Computed values

Ag (metallic silver) by DFT-PBEsol -> unit cell volume (4 atoms) 66.48 Å³
monoclinic Mg4TaNbN6 in C2 by DFT-PBEsol -> unit cell volume 247.9 Å³, number of formula units Z 2